DFT results

When Mg$_{4}$WTe$_{3}$O$_{16}$ in C2, #5 is calculated with hybrid DFT (HSE06), the shortest Te nearest-neighbour distance is 1.836 Å and the longest Te bond length in the first coordination shell is 2.021 Å.